With r2SCAN meta-GGA, we obtain for Sr₈O₇(O₂) (P4/mmm, #123) a unit cell volume (17 atoms) of 285.3 Å³ and a volume per atom of 16.78 Å³.
Calculations on IrPt2 (Immm) with DFT (PBE) yield a unit cell volume of 91.25 Å³ and a number of formula units Z of 2.
With r2SCAN meta-GGA, we obtain for LiPd₇ (Fm3̄m, #225) a unit cell volume (32 atoms) of 466.6 Å³ and a volume per atom of 14.58 Å³.
With r²SCAN+rVV10, we obtain for Rb₆Cu₄Pd₅S₁₂ (C2/m, #12) a unit cell volume of 1286 Å³ and a number of atoms in the cell of 54.
With DFT (PBE), we obtain for Tb₄Nb₂O₁₁ (Cm, #8) a unit cell volume (Z = 2) of 446.1 Å³.
Calculations on Cu₃InO₆ (Cmmm, #65) with r2SCAN meta-GGA yield a unit cell volume of 207.4 Å³ and a number of formula units Z of 2.
With r²SCAN-L, we obtain for InGaN2 (R3m) a unit cell volume (hexagonal axes) of 327.1 Å³ and a number of atoms in the cell of 24.
With r2SCAN meta-GGA, we obtain for ordered Mg₀.₇₅Hg₀.₂₅Se (P4̄3m, #215) a unit cell volume of 215.5 Å³ and a number of atoms in the cell of 8.
Calculations on Na₃Mn₂NiP₃ (P4/nmm, #129) with r2SCAN meta-GGA yield a unit cell volume (18 atoms) of 320.9 Å³ and a volume per atom of 17.83 Å³.
Calculations on GaAl₂N₃ (I4̄m2, #119) with PET-OMat-S (machine-learned potential) yield a unit cell volume of 132.1 Å³ and a number of formula units Z of 2.
With mBEEF, we obtain for RbAlTe₂ (C2/c, #15) (remark: doubtful: it relaxed to a cell whose proportions differ from the given one's by over 8%) a unit cell volume of 661.9 Å³ and a number of atoms in the cell of 16.
Calculations on tetragonal SrTiO₃ (I4/mcm, #140) with r²SCAN+U yield a unit cell volume of 239.0 Å³ and a number of atoms in the cell of 20.